DFT results

HgHf3Te2 (P4/mmm) by r2SCAN+rVV10 -> mass per unit volume 10.62 g cm⁻³, crystal binding energy relative to isolated atoms 4.87 eV atom⁻¹, DOS at EF 0.304 per eV per atom
Mn3RhB (P4mm) by DFT-PBE -> mass per unit volume 7.77 g cm⁻³, decomposition energy ΔEd (compound minus competing phases) 406 meV atom⁻¹, crystal binding energy relative to isolated atoms 4.67 eV atom⁻¹, DOS at EF 0.75 per eV per atom
Ba2CdBi2 (Ibam) by DFT-PBEsol -> formation energy -0.78 eV atom⁻¹
Ru2PAs(010) (Pmc21), 12.9 Å thin film by DFT-PBEsol -> D(E) averaged from about 0.2 eV below to about 0.2 eV above EF 0.519 states/eV per atom
YScAg2 (Fm-3m), (110) surface by DFT-PBE -> workfunction 3.39 eV
SnSi3 (P-4m2) by DFT-PBEsol -> incompressibility 76 GPa
6H-carborundum, +1.6% [0001] uniaxial strain by MEAM (force field) -> strain energy 3.922 meV atom⁻¹, uniaxial tensile stress (negative in compression) 7.491 GPa
RbLiHfSe3 (Cmcm) by DFT (r2SCAN) -> mass per unit volume 5.46 g cm⁻³, decomposition energy ΔEd (compound minus competing phases) 6 meV atom⁻¹, crystal binding energy relative to isolated atoms 4.27 eV atom⁻¹